Computed values

monoclinic Ag2HgIBr3 (space group #8) was studied in r2SCAN+rVV10, where its electric field gradient (EFG) Vzz at iodine nuclei equals 49.1 ×10²¹ V/m², its η of the EFG at I equals 0.41, its I quadrupolar coupling magnitude equals 816 MHz and its max. NQR freq. (I) equals 237 MHz.

Within r2SCAN+rVV10, orthorhombic Co2Se (space group #63) is found to have a magnetic moment per atom of 1.1 μ_B/atom.